Calculated properties

DFT-HSE06 predicts that TiNi2 [Cmcm] has a volume of the unit cell of 145.4 Å³ and a number of atoms in the cell of 12.
vdW-DF2 gives Ca(OH)2 [P-3m1] a unit cell volume (Z = 1) of 57.55 Å³ and a volume per atom of 11.51 Å³.
DFT-PBEsol gives AuTaO3 [R-3c] a unit cell volume (hexagonal axes, 30 atoms) of 360.6 Å³.
DFT-r2SCAN gives Ba3Sc2P4 [C2/c] a unit-cell volume (36 atoms) of 1116 Å³.
DFT-PBEsol predicts that SnGe2 [Cmcm] has a unit cell volume (24 atoms) of 635.5 Å³.
MS2 gives orthorhombic Cu2ZnSiS4 a unit cell volume of 285.6 Å³, a number of atoms in the cell of 16 and a volume per atom of 17.85 Å³.
PET-MAD-S 1.6 (machine-learned potential) gives Nb2MoWB2 [Pm] a unit cell volume of 77.18 Å³, a number of formula units Z of 1 and a volume per atom of 12.86 Å³.
DFT-HSE06 predicts that K2IClF2 [I4mm] has a volume of the unit cell of 313.7 Å³, a number of formula units Z of 2 and a volume per atom of 26.15 Å³.
DFT-r2SCAN predicts that Li4MnCu4P [P4/n] has a unit cell volume (20 atoms) of 257.2 Å³.
DFT-PBEsol predicts that CeCoSi3 [I4mm] has a unit cell volume (Z = 2) of 156.1 Å³.
DFT-r2SCAN predicts that Na2HgF6 [Pnnm] has a unit cell volume (Z = 2) of 264.4 Å³.
DFT (LDA) gives Ni2GeSi [Pmc2_1] a volume of the conventional unit cell of 97.57 Å³ and a number of formula units Z of 2.
DFT-r2SCAN predicts that TaW2MoCo2 [Fmm2] has a cell volume of 341.8 Å³ and a number of formula units Z of 4.
r²SCAN+rVV10 predicts that YbAu2 [I4/mmm] has a volume of the unit cell of 122.1 Å³, a number of atoms in the cell of 6 and a volume per atom of 20.35 Å³.
DFT-PBEsol predicts that TiMoSi2 [Imm2] has a unit cell volume of 114.9 Å³ and a number of atoms in the cell of 8.
DFT-r2SCAN gives CdGe2ZnO4 [Pm] a volume of the unit cell of 115.2 Å³ and a number of formula units Z of 1.
PET-OMAD-S+D3(BJ) (machine-learned potential) predicts that Bi2Se2Te [Cm] has a unit cell volume of 281.2 Å³ and a number of formula units Z of 2.
r²SCAN+rVV10 gives Pb2Sb2Te5 [P-3m1] a conventional cell volume (Z = 1) of 300.3 Å³.
MACE-MPA-0+D3(BJ) (machine-learned potential) predicts that HfZr2Pt4Bi4 [C2] has a conventional cell volume (Z = 2) of 536.6 Å³.
DFT-PBEsol predicts that Ba2Cu3O5 [Cmmm] has a volume of the unit cell (20 atoms) of 292.3 Å³.
PET-MAD-S 1.6 (machine-learned potential) gives W5As4 [I4/m] a cell volume (18 atoms) of 301.1 Å³.
r²SCAN+D4 gives NaSr2O6I [R-3] a unit cell volume (hexagonal axes, 30 atoms) of 400.9 Å³.
DFT-HSE06 gives YLuAl2O6 [P-3m1] a volume of the unit cell (10 atoms) of 115.4 Å³.
DFT-PBEsol gives Pd2Ni2GeSi [P4mm] a unit cell volume of 77.10 Å³ and a number of atoms in the cell of 6.
Stillinger-Weber (force field) predicts that Cd7SSe2Te4 [Cm] has a unit cell volume of 859.3 Å³ and a number of formula units Z of 2.
DFT-r2SCAN predicts that Ca3Zn4Ge4 [Immm] has a conventional cell volume (Z = 2) of 428.6 Å³.
OFR2 gives Ni5Al3 [Cmmm] a unit cell volume of 180.4 Å³ and a number of formula units Z of 2.
PET-MAD-S 1.6 (machine-learned potential) predicts that Cs2WCl4I2 [I4/mmm] has a cell volume V (18 atoms) of 614.9 Å³.
BEEF-vdW gives Mg4RuZn3 [P4/mmm] a unit cell volume of 141.0 Å³ and a number of formula units Z of 1.
PET-OMat-S (machine-learned potential) predicts that Hf2ZrNbN3 [R3m] has a cell volume V (hexagonal axes, 21 atoms) of 278.3 Å³.
r²SCAN+D3(BJ) predicts that HgCl2 [Pnma] has a cell volume (Z = 4) of 321.5 Å³.
DFT-PBE predicts that PdNi [Pmmn] has a cell volume V of 53.14 Å³ and a number of formula units Z of 2.